Calculated properties

crystal; space group; system; theory; remark; result
monoclinic In₈Ga₇Al₁₆RuO₄₈; No. 5; -; DFT (r2SCAN); -; "modulus of rigidity 61 GPa; E-modulus 157 GPa"
HgZnS2; Pmn21; Li on Zn's site, in the growth that favours it most; r2SCAN with HSE06 band edges; -; "defect formation energy at the valence band maximum (q = +1) 1.27 eV; defect formation energy at the valence band maximum (q = 0) 0.74 eV; defect formation energy at the valence band maximum (q = -1) 0.77 eV"
orthorhombic SrCa₂SSe₂; No. 71; -3.6% biaxial strain in the (001) plane; DFT-PBEsol; -; ε(0) 11.6
orthorhombic ordered BaAg₂ZnSi₀.₅Ge₀.₅; No. 31; 2 + 2 superlattice; PET-OMat-S (machine-learned potential); doubtful: it relaxed to a cell whose proportions differ from the given one's by over 8%; E_f -0.20 eV per atom